Computed values

With r2SCAN meta-GGA, we obtain for Sr$_{2}$AlSn$_{3}$ (P3m1) a unit-cell volume of 189.4 Å³ and a number of formula units Z of 1.
Calculations on Ca2TiSnO6 (P4/mmm) with SevenNet-l3i5+D3(BJ) (machine-learned potential) yield a unit-cell volume of 123.6 Å³ and a number of formula units Z of 1.
With SevenNet-0 (machine-learned potential), we obtain for HfTaW (Imma) a unit-cell volume of 232.2 Å³, a number of formula units Z of 4 and a volume per atom of 19.35 Å³.
With r2SCAN meta-GGA, we obtain for NaAu$_{5}$ (P6/mmm) a unit-cell volume (Z = 1) of 122.9 Å³.
Calculations on SnSi$_{3}$ (P3m1) with GFN1-xTB (tight binding) yield a unit-cell volume of 96.48 Å³ and a number of formula units Z of 1.
With r2SCAN meta-GGA, we obtain for SrCa(O2)2 (C2) a unit-cell volume (12 atoms) of 166.2 Å³ and a volume per atom of 13.85 Å³.
Calculations on ZrNb$_{2}$N$_{3}$ (I4/mmm) with DFT (PBEsol) yield a unit-cell volume (Z = 2) of 131.2 Å³ and a volume per atom of 10.93 Å³.
Calculations on SrCaTiZrO$_{6}$ (F$\bar{4}$3m) with DFT (PBE) yield a unit-cell volume of 524.0 Å³ and a number of formula units Z of 4.